[r2SCAN+U] Sr2MnSi2O7 (P-421m): isochoric heat capacity CV at T = 50 K = 46 J/(mol K), isochoric heat capacity CV at T = 100 K = 104 J/(mol K), isochoric heat capacity CV at T = 200 K = 174 J/(mol K), isochoric heat capacity CV at T = 298 K = 214 J/(mol K), isochoric heat capacity CV at T = 600 K = 268 J/(mol K), isochoric heat capacity CV at T = 1000 K = 287 J/(mol K)
[r2SCAN+U] Li2CrF6 (P21/c): isochoric heat capacity CV at T = 50 K = 22.5 J/(mol K), isochoric heat capacity CV at T = 100 K = 72.0 J/(mol K), isochoric heat capacity CV at T = 200 K = 144.9 J/(mol K), isochoric heat capacity CV at T = 298 K = 179.1 J/(mol K), isochoric heat capacity CV at T = 600 K = 210.6 J/(mol K), isochoric heat capacity CV at T = 1000 K = 219.6 J/(mol K)